{"compound": "Na4Tl3AgO8 (sodium thallium silver oxide)", "space_group": "C2/m", "method": "r²SCAN", "ΔH_f [eV per atom]": -1.08}
{"compound": "KCuRuF6 (potassium copper ruthenium fluoride)", "space_group": "C2", "method": "r²SCAN", "ΔH_f [eV per atom]": -2.14}
{"compound": "KAuTe (potassium gold telluride)", "space_group": "P6_3/mmc", "method": "r²SCAN", "ΔH_f [eV per atom]": -0.77}
{"compound": "HfTiW2Si2 (hafnium titanium tungsten silicide)", "space_group": "Amm2", "method": "HSE", "ΔH_f [eV per atom]": -0.16}
{"compound": "ordered Al2S0.5Se2.5", "space_group": "C2/m", "method": "PET-OMAD-S (machine-learned potential)", "ΔH_f [eV per atom]": -0.77}
{"compound": "Co2Al intermetallic", "space_group": "Cmmm", "method": "OFR2", "remark": "doubtful: it includes the strain energy of another functional's geometry", "ΔH_f [eV per atom]": -0.34}
{"compound": "Ti5Ga2N (titanium gallium nitride)", "space_group": "I4/mmm", "method": "r²SCAN", "ΔH_f [eV per atom]": -0.78}
{"compound": "CsKAgSb", "space_group": "Ama2", "method": "LAK", "ΔH_f [eV per atom]": -0.48}